Computed values

Crystal  Space group  Case  Theory  Remark  Result
MnPbSeTe  P4mm  -  TM  not the ground state  density of states within about 0.4 eV of the Fermi level 0.077 states/eV per atom; spin polarisation near the Fermi level 63.68 %; largest spin moment on one atom 4.389 μB
MnRuNiAl  F-43m  neutral Ni-on-Mn antisite, 32-atom cell  r2SCAN+rVV10  -  density of states within about 0.4 eV of the Fermi level 0.483 states/eV per atom; spin polarisation near the Fermi level 67.42 %; net spin moment of the cell 31 μB; largest spin moment on one atom 3.510 μB
Al2 C1 N5 Ti8  P-3m1  Zn-for-Al substitution (Zn$_{Al}$), dopant: Zn, 16.7%  r2SCAN  -  density of states within about 0.4 eV of the Fermi level 0.359 states/eV per atom
HfZrN  P2/m  -  r2SCAN  -  density of states within about 0.4 eV of the Fermi level 0.633 states/eV per atom
Co2 Hf3 Zn3  P31m  -  optB88-vdW  -  density of states within about 0.4 eV of the Fermi level 0.665 states/eV per atom
Co1 Ir1 Ru1  I4mm  neutral Co antisite on the Ru site (Co$_{Ru}$), periodic cell with 27 atoms  r2SCAN  -  density of states within about 0.4 eV of the Fermi level 1.077 states/eV per atom; spin polarisation near the Fermi level -14.84 %; largest spin moment on one atom 2.030 μB
Pd2P  Cmc21  Te substituting for P (9-fold site), 12.5% Te  r2SCAN  -  density of states within about 0.4 eV of the Fermi level 0.363 states/eV per atom
Ag3 Cu1 Li1 Zn4  Imm2  -  LDA  -  density of states within about 0.4 eV of the Fermi level 0.270 states/eV per atom
eta-carbide-type Ti$_{4}$Ni$_{2}$O  -  Hf-for-Ti substitution (Hf$_{Ti}$) (16-fold site), 1/16 substitution  HSE06  -  density of states within about 0.4 eV of the Fermi level 0.346 states/eV per atom; spin polarisation near the Fermi level 21.96 %; net spin moment of the cell 13.26 μB; largest spin moment on one atom 0.614 μB
B1 Ca1 Si1  P-6m2  C-for-B substitution (C$_{B}$), dopant: C, 12.5%  HSE06  -  density of states within about 0.4 eV of the Fermi level 0.271 states/eV per atom
ordered IrSn$_{0.5}$Ge$_{0.5}$  Pmma  superlattice period 1 + 1  WC  -  density of states within about 0.4 eV of the Fermi level 0.407 states/eV per atom
Bi2 O6 Ru1  C2/m  Si-for-Bi substitution (Si$_{Bi}$) (8-fold site), 1/8 substitution  HSE06  -  density of states within about 0.4 eV of the Fermi level 0.126 states/eV per atom
LaNiO3  R-3c  Hf substituting for La, 1 in 8  SOGGA  -  density of states within about 0.4 eV of the Fermi level 0.373 states/eV per atom; spin polarisation near the Fermi level -18.91 %; net spin moment of the cell 4.258 μB; largest spin moment on one atom 0.625 μB
Mo3 Nb1  Fm-3m  Mn-for-Mo substitution (Mn$_{Mo}$) (next to 8 Mo), dopant: Mn, 4.17%  r2SCAN  -  density of states within about 0.4 eV of the Fermi level 0.526 states/eV per atom
Cu2GeS3  Imm2  Be substituting for Ge, 1 in 5  r2SCAN  -  density of states within about 0.4 eV of the Fermi level 0.301 states/eV per atom
Fe1 Ga5  I4/mcm  -  r2SCAN  -  density of states within about 0.4 eV of the Fermi level 0.390 states/eV per atom; spin polarisation near the Fermi level -36.28 %; largest spin moment on one atom 1.795 μB
Sr3ZrAl2O9  P-3m1  -  MS-B86bl  -  density of states within about 0.4 eV of the Fermi level 0.540 states/eV per atom
N6 Ta1 Ti1 W4  P-6m2  -  MGGAC  -  density of states within about 0.4 eV of the Fermi level 0.406 states/eV per atom
Mg1 Sn2 Y1  P4/mmm  Ca-for-Mg substitution (Ca$_{Mg}$), 1/8 substitution  OFR2  -  density of states within about 0.4 eV of the Fermi level 0.490 states/eV per atom
C4 Hf1 Nb1 Ta1 Ti1  P-1  -  HSE06  -  density of states within about 0.4 eV of the Fermi level 0.229 states/eV per atom
Si1 Ta1 Ti1  I4/mmm  -  TM  -  density of states within about 0.4 eV of the Fermi level 0.594 states/eV per atom
La2 Sn1 Zn5  P2$_{1}$/m  Ba-for-La substitution (Ba$_{La}$) (15-fold site), 1/8 substitution  optPBE-vdW  -  density of states within about 0.4 eV of the Fermi level 0.519 states/eV per atom
Nb2Mo3  P4/mmm  neutral Mo vacancy (site 4 of 4), 40-atom cell  PBEsol  -  density of states within about 0.4 eV of the Fermi level 0.686 states/eV per atom
Al4 Ru2 Sc3 Ti3  I4/mmm  sheared by +4.5% between the [100] and [001] axes  HISS  -  density of states within about 0.4 eV of the Fermi level 0.455 states/eV per atom; energy relative to the unstrained cell 10.73 meV/atom; shear stress 4.740 GPa
Mg6 Sn3 Sr2  P31m  -  r2SCAN+rVV10  -  density of states within about 0.4 eV of the Fermi level 0.303 states/eV per atom
Bi1 Zr1  P2$_{1}$3  neutral N interstitial defect (N$_{i}$), periodic cell with 32 atoms  PBEsol  -  density of states within about 0.4 eV of the Fermi level 0.484 states/eV per atom
Fe1 Hf2 Ir1  Fm-3m  -  LAK  -  density of states within about 0.4 eV of the Fermi level 0.456 states/eV per atom; spin polarisation near the Fermi level 20.43 %; largest spin moment on one atom 1.981 μB
In1 Nb12 Pd3  Pmmm  -  HSE06  -  density of states within about 0.4 eV of the Fermi level 0.842 states/eV per atom
Pd13Pt2Au18  P1  close pair  PBEsol  -  density of states within about 0.4 eV of the Fermi level 0.794 states/eV per atom; interaction energy of the pair (negative for attraction) 0.053 eV
Rb2LiVCl6  R-3m  Tl substituting for Rb (site 1 of 2), 1 in 8  PBEsol  -  density of states within about 0.4 eV of the Fermi level 0.401 states/eV per atom; spin polarisation near the Fermi level 100 %; net spin moment of the cell 8 μB; largest spin moment on one atom 1.805 μB
Ag1 Ga1 La6  C2/m  -  HSE06  -  density of states within about 0.4 eV of the Fermi level 1.051 states/eV per atom
Bi1 Co2 Cu2 In2 Sb1  P1  -  PBEsol  -  density of states within about 0.4 eV of the Fermi level 0.605 states/eV per atom